According to r²SCAN+U, MoGdO4Cl (C2/m, #12) has a thermal-conductivity-weighted median phonon mean free path Λ50 at 300 K (Boltzmann transport, r2SCAN with Hubbard U) of 14.7 nm and a four-phonon scattering fraction for heat-carrying modes at 300 K from the Boltzmann transport equation with r2SCAN+U of 22.0 %. According to r2SCAN meta-GGA, GaRuNb (P-62m, #189) has a bulk resistivity times mean free path along the axis where the product is largest of 34.0 ×10⁻¹⁶ Ω m². According to r2SCAN meta-GGA, Ho2Si4CN6 (P21/c, #14) has a stiffness coefficient c44 of 110 GPa, a stiffness coefficient c55 of 124 GPa, a stiffness coefficient c66 of 101 GPa, a stiffness coefficient c15 of -10.6 GPa, a stiffness coefficient c25 of 24.5 GPa and a stiffness coefficient c35 of 2.6 GPa. According to r²SCAN + SOC, ordered Cd0.75Zn0.25O (Cmmm, #65) (remark: The undoped crystal's own electrons and holes change the coefficient by 10 μV/K or more up to 10¹⁹ per cm³ at 300 K, up to 10²⁰ at 600 K and up to 10²⁰ at 900 K, and the second set's often at heavier doping and lower temperature too. Those values, of which some even have their sign reversed, hang on the gap, and on giving electrons and holes the same relaxation time. r2SCAN usually makes a gap too narrow. HSE06 gives these bands a gap of 0.92 eV) has a Sc (undoped, 300 K) of -153 μV K⁻¹, a Sc (undoped, 600 K) of -76 μV K⁻¹ and a Sc (undoped, 900 K) of -50 μV K⁻¹. At the r2SCAN meta-GGA level, CdSb-type zinc monoarsenide shows a valence-band separation Ev1 − Ev2 of 0.00 eV. At the r²SCAN+rVV10 level, ZnPbO2 (Pmn21, #31) shows an a-axis electron effective mass of 0.46 m₀, an electron effective mass along the c axis of 0.55 m₀ and an electron effective mass along b of 2.9 m₀. According to DFT (PBEsol), PbSnAu2Ag2O4 (C2, #5) ((001) plane strained biaxially by +1%, remaining dimensions unchanged) (remark: doubtful) has a static dielectric constant ε0 of 15.9. At the r2SCAN meta-GGA level, La2Au4ZnBi (P-3m1) shows an incompressibility of 80 GPa. According to r2SCAN meta-GGA, palladium diphosphide (PdP2) (C2/c, #15) has an rms displacement of Pd along the a axis at 298 K of 0.076 Å, a r.m.s. amplitude of vibration of palladium parallel to the b axis at 298 K of 0.062 Å, a u_rms of Pd along c at 298 K of 0.060 Å, an rms displacement of P along the a axis at 298 K of 0.076 Å, a r.m.s. amplitude of vibration of phosphorus parallel to the b axis at 298 K of 0.064 Å and a u_rms of P along c at 298 K of 0.062 Å. At the r2SCAN meta-GGA level, MnBaGe2S6 (C2/c, #15) shows a ΔEf of -0.97 eV atom⁻¹. At the r2SCAN meta-GGA level, RhSrBa3O6 (R-3c, #167) (absolute temperature 600 K) shows a κL along a of 1.7 W/m-K, a κph ∥ b of 1.7 W/m-K and a κL along c of 2.5 W/m-K. According to HSE06 + SOC, CdAg2SiO4 (I-4, #82) has an intrinsic electrical conductivity divided by the relaxation time at 600 K of 2.5e-05 ×10¹⁸ per Ω m s and an intrinsic electrical conductivity divided by the relaxation time at 900 K of 0.0025 ×10¹⁸ per Ω m s. At the r2SCAN meta-GGA level, TaTi (P21/m, #11) shows a plasma frequency of 3.18 eV, a square root of the mean-square Fermi velocity of 2.48 ×10⁵ m/s, a product of electrical resistivity ρ and carrier mean free path λ of 13.4 ×10⁻¹⁶ Ω m², a smallest principal plasma frequency of 2.87 eV, a ħω_p (max) of 3.47 eV and a ρ × λ (best axis) of 12.2 ×10⁻¹⁶ Ω m². At the r²SCAN+rVV10 level, monoclinic VS4(11-1) on a zinc-blende AgI(111)B substrate shows a work of separation (WoS) of 0.21 J/m^2, a shortest distance across the interface of 2.51 Å and an interfacial dipole shift of -1.14 eV. At the MACE-MPA-0 (machine-learned potential) level, the (110) surface of TiMoN (I41md) (5.9 Å film) shows a surface energy per unit area of 2.41 J/m^2. At the r2SCAN meta-GGA level, Li4Pd2TlGe (P-4m2) shows a D(EF) of 0.34 per eV per atom. At the r²SCAN + SOC level, conduction electrons in SnCdYb (P-62m, #189) (remark: The undoped crystal's own electrons and holes change the coefficient by 10 μV/K or more up to 10²⁰ per cm³ at 300 K, up to 10²¹ at 600 K and up to 10²¹ at 900 K, and the second set's often at heavier doping and lower temperature too. Those values hang on the overlap, and on giving electrons and holes the same relaxation time. r2SCAN can close a real gap) shows a maximum power factor per unit relaxation time (PF/τ) at 300 K of 58 ×10¹⁰ W/(m K² s), a maximum power factor per unit relaxation time (PF/τ) at 600 K of 96 ×10¹⁰ W/(m K² s) and a maximum power factor per unit relaxation time (PF/τ) at 900 K of 97 ×10¹⁰ W/(m K² s). At the r2SCAN meta-GGA level, the VNbTi2(103) surface (Imm2, #44) shows a surface energy per unit area of 2.01 J/m^2. At the EV93 level, NiSr3N2O (P4/mmm, #123) ((001) plane strained biaxially by +1.5%, remaining dimensions unchanged) shows a max. atomic spin moment ms of 1.023 Bohr magnetons. At the r2SCAN meta-GGA level, RuCoNbSc (F-43m, #216) shows an unscreened free-carrier plasma energy ħω_p of 3.29 eV, a first (lowest) plasmon energy of 13.90 eV, a percentage of solar radiation absorbed by an opaque slab of 44 %, a fraction of daylight transmitted by a 10-nm-thick film of 15 % and a mean interband ε″ (800–2500 nm) of 34. At the r2SCAN meta-GGA level, Sr4ScTi3O12 (Im-3m) shows a stiffness coefficient c11 of 331 GPa, a stiffness coefficient c12 of 93.6 GPa and a stiffness coefficient c44 of 97.8 GPa. According to r2SCAN meta-GGA, PtGeS (P213) has an electron occupation of the 5d subshell per platinum atom of 8.7, an occupied Pt 5d band center relative to the valence band maximum of -3.58 eV, an electron occupation of the 4s subshell per germanium atom of 1.5, an occupied Ge 4s band center relative to the valence band maximum of -8.22 eV, an electron occupation of the 4p subshell per germanium atom of 2.5 and an occupied Ge 4p band center relative to the valence band maximum of -3.48 eV. According to r2SCAN meta-GGA, Pa2SrRb2O7 (I4/mmm, #139) has a valence-band separation Ev1 − Ev2 of 0.07 eV. At the r²SCAN+U+rVV10 level, Mn3Cs2Br8 (C2/m, #12) shows a volume per atom of 34.9 Å3/atom. At the r2SCAN meta-GGA level, HfAuZn (P63/mmc) shows an Au–Zn nearest-neighbor distance of 2.61 Å and a distance between nearest hafnium atoms of 2.92 Å. At the r²SCAN+rVV10 level, Rb2GeAs2Se6 (P-3, #147) shows an electron effective mass for density of states calculations of 0.79 m₀, a Nc at 300 K of 1.8e+19 cm⁻³, an energy of the next conduction band above the lowest one of 1.42 eV, an effective hole mass of 1.0 m₀, an effective hole mass for density of states calculations of 7.2 m₀ and a NV (300 K) of 4.9e+20 cm⁻³. At the r²SCAN+U level, Ni5O8 (R-3m, #166) (absolute temperature 300 K) shows a phonon thermal conductivity of 30 W/m-K, a lattice contribution to thermal conductivity in the isotopically pure limit of 31 W/m-K, a lattice thermal conductivity including grain-boundary scattering (100 nm grains) of 16 W/m-K, a thermal diffusivity due to phonons of 11 mm²/s, a ρc_v of 2.80 MJ/(m³ K) and a heat-capacity-weighted relative anharmonic linewidth (% of phonon frequency) of 0.66. At the r2SCAN meta-GGA level, RuCuSr2O6 (C2/m, #12) shows a mh* (5° from a*) of 11 m₀ and an effective mass of holes in the plane normal to that direction of 1.9 m₀. According to r²SCAN with HSE06 band edges, N on O's site in Li4SeO5 (C2/c) (site 4e at 0 0.37 0.25) has a zero-phonon line for hole capture in charge state -1 of 2.75 eV, a lattice reorganization energy λ (h⁺ capture, initial q = -1) of 1.24 eV, a ⟨ħω⟩ (h⁺ capture, initial q = -1) of 67 meV, a lower bound on the HR factor for hole capture at charge -1 of 18.5, a classical barrier height Eb for nonradiative h⁺ capture at q = -1 of 0.46 eV and a peak emission energy Eem for hole capture at charge -1 (if radiative) of 1.51 eV. At the r2SCAN meta-GGA level, Cu2EuBaSe2F2 (P4mm, #99) (periodic 1/1 multilayer) shows a magnetization M of 0.87 μ_B/atom. At the HSE06 hybrid DFT level, Pd2Mg3Sr (P6/mmm, #191) shows a theoretical band-gap energy of 0.00 eV. At the r2SCAN meta-GGA level, Ca3Li2N6 (P63/mcm, #193) shows a current spin polarization P (majority minus minority) of 18 %, a lowest Drude plasma frequency in any crystal direction of 1.40 eV, a max. eigenvalue of the ωp tensor of 4.11 eV, a ρλ of 29.3 10⁻¹⁶ Ω m², a (ρλ)_min (best transport axis) of 12.9 10⁻¹⁶ Ω m² and a highest ρλ among the transport axes of 93.7 10⁻¹⁶ Ω m².